monoclinic CoPdNi3 intermetallic (#8)
functional: EAM (force field)
cell volume V (Z = 2): 118.5 Å³

rhombohedral LaAlO3 (R-3c)
functional: MACE-MPA-0 (machine-learned potential)
cell volume V (hexagonal axes): 335.2 Å³
number of formula units Z: 6

hexagonal lanthanum cobalt nickel boride (LaCo3NiB) (#191)
functional: GGA-PBE
cell volume V (12 atoms): 155.4 Å³

TlTiWO5F (Ima2)
functional: GGA-PBEsol
cell volume V: 552.6 Å³
number of formula units Z: 4

trigonal magnesium zinc telluride (MgZnTe2) (#156)
functional: r²SCAN
cell volume V: 124.7 Å³
number of formula units Z: 1

monoclinic Au2AgCuIn2 intermetallic (#5)
functional: GGA-PBEsol
cell volume V: 215.8 Å³
number of atoms in the cell: 12
volume per atom: 17.98 Å³

rhombohedral rubidium azide (#166)
functional: r²SCAN
cell volume V (hexagonal axes): 282.0 Å³
number of atoms in the cell: 12

trigonal sodium barium gallium fluoride (NaBaGaF6) (#149)
functional: PET-MAD-S 1.6 (machine-learned potential)
cell volume V (9 atoms): 144.6 Å³

Ba2TiIrO6 (Fm-3m)
functional: r²SCAN
cell volume V (Z = 4): 512.8 Å³

rhombohedral CuGePTe (#160)
functional: r²SCAN+SOC
cell volume V (hexagonal axes, 12 atoms): 277.4 Å³

MgZnSc4Se8 (F-43m)
functional: GGA-PBEsol
cell volume V: 1332 Å³
number of formula units Z: 4
volume per atom: 23.79 Å³

tetragonal magnesium scandium iridium boride (Mg2Sc2Ir4B) (#139)
functional: r²SCAN+SOC
cell volume V: 272.5 Å³
number of atoms in the cell: 18